Calculated properties

Ru2TaMg in Fm-3m, No. 225 | r2SCAN | unscreened intraband plasma energy 5.01 eV | ħω of the lowest plasmon 19.62 eV | solar absorptance at zero transmittance 46 % | light transmittance τ_v of a 10 nm layer 22 % | mean interband ε″ (800–2500 nm) 20
GeSi6C3 in R3m, No. 160, at 3 GPa | GFN1-xTB (tight binding) | calculated band-gap energy 0.0 eV
chalcopyrite magnesium silicon phosphide, Si-site Nb, 1 in every 10 substituted | r2SCAN | ΔE_sub 0.8 eV
Al12Cu5La2 in R-3m, No. 166 | r2SCAN | volume-normalized absorption cross section of a small nanosphere in water (400–700 nm) 11 μm²/μm³ | volume-normalized absorption cross section of a small nanosphere in water (700–1350 nm) 3.0 μm²/μm³
MoHf in Pm-3m, No. 221 | r2SCAN | average volume per atom 18 Å^3/atom
inverse spinel magnesium orthostannate in Imma, No. 74, neutral vacancy on the Sn sublattice, Sn-rich | r2SCAN | ΔE_f 10.9 eV
CuAgSr2F8 in P-1, No. 2 | r2SCAN | μ_Ag 0.58 μ_B | μ_Cu -0.76 μ_B
AgLaOSe in P4/nmm, No. 129 | r2SCAN | average QTAIM atomic volume of Ag 19.2 Å3 | average QTAIM atomic volume of La 19.8 Å3 | average QTAIM atomic volume of O 13.3 Å3 | average QTAIM atomic volume of Se 28.0 Å3
TiNbSe4 in P2/m | r2SCAN+rVV10 | interband contribution to ε_2 at 3 eV 6.7 | interband contribution to ε_2 at 5 eV 11
VWTa2Te8 in P3m1, No. 156 | PBEsol+DMFT | largest lasting magnetic moment of any d shell in the paramagnetic regime 0.850 μ_B | largest instantaneous d-shell moment m_inst 2.037 μ_B | ratio of the quasiparticle effective mass to the band mass 1.351
Sr4SbAs2 in I-42d, No. 122 | r2SCAN+rVV10 | 4p-projected electron count per As site in the occupied bands 4.8 | occupied As 4p band centre relative to E_F -0.93 eV
Sr7HfB6O18 in R-3, No. 148, Sr-on-Hf antisite | HSE06 (remark: further charges may be stable) | (-1/-2) defect level above the top of the valence band 1.23 eV | (-1/-2) defect level below the bottom of the conduction band 4.90 eV
MoRb2O2S2 in C2/c, No. 15, temperature: 300 K | r2SCAN+rVV10 | force from third-order IFCs as % of that from second-order IFCs at classical thermal displacements 17
C22H24N4NiO8 in P-1, No. 2 | r2SCAN+rVV10 | calculated minimum direct band gap 3.25 eV
AuAsS in Pca2_1, No. 29, S-site Cl | DD-RSH-CAM | (+1/-1) defect level above the top of the valence band 0.48 eV | (+1/-1) defect level below the bottom of the conduction band 0.27 eV
Ga2Cd3GeO8 in Cm, No. 8, neutral vacancy on the Cd sublattice (site 3 of 3), 28-site supercell | HSE06 | calculated widest band gap in the vicinity of the Fermi level 0.775 eV | calculated energy of the lowest unoccupied state relative to the highest occupied state 0.742 eV | total spin magnetic moment of the cell 2 μ_B | maximum site-projected spin moment 0.675 μ_B